Computed values

With DFT (r2SCAN), we obtain for AuCuN2Ti4 in P-6m2 a main component Vzz of the EFG tensor at Cu of -7.06 ×10²¹ V/m², a Cu quadrupolar asymmetry parameter ηQ of 0.00, a Cu quadrupolar coupling constant CQ (absolute value) of 37.6 MHz, a frequency of the uppermost Cu NQR line of 18.8 MHz, a main component Vzz of the EFG tensor at N of -0.21 ×10²¹ V/m² and a N quadrupolar asymmetry parameter ηQ of 0.00.
Calculations on Cr3Si-type PtV3 (ε_biax = +0.8% in the (001) plane) with CHGNet 0.3.0 (machine-learned potential) yield a lowest zone-centre optic mode frequency (negative when imaginary) of -31.78 cm⁻¹.
Calculations on Co7Sn in Fm-3m (keeping the Pd7Sn lattice) with PBEsol+DMFT yield a largest long-lived d-shell local moment in the paramagnetic state of 1.927 Bohr magnetons and a largest instantaneous d-shell moment m_inst of 2.007 Bohr magnetons.
Calculations on CaF7TlZr in Cmcm with an optimally tuned hybrid (PBE-based, with a spin-orbit correction) yield a calculated difference between the minimum direct gap and the fundamental gap with the optimally tuned hybrid functional of 0.05 eV.
Calculations on HfPt2Zr2 in P4/mbm with DFT (r2SCAN) yield a Hf quadrupolar asymmetry parameter ηQ of 0.00, a main component Vzz of the EFG tensor at Zr of 5.21 ×10²¹ V/m² and a Zr quadrupolar asymmetry parameter ηQ of 0.83.
Calculations on substitutional Al on the Mg site (Al(Mg)) in AgInMg2S4 in I-42m (in the growth regime where the defect forms most readily) with r²SCAN with HSE06 band edges (remark: further charges may be stable) yield a ΔHf (EF = E_VBM + Eg/2) of 0.15 eV.
With r²SCAN+rVV10, we obtain for tetragonal Zn3P2(100)/hexagonal Si3N4(10-10) an ideal work of separation (W_sep) of 1.75 J m⁻², a shortest interatomic distance across the interface of 1.95 Å and an interface dipole potential of -1.04 eV.
Calculations on Ga3MnY3 in C2/m with DFT (r2SCAN) yield a nearest-neighbour Mn–Ga distance of 2.54 Å, a distance between nearest gallium atoms of 2.57 Å and a nearest-neighbour Y–Ga distance of 3.02 Å.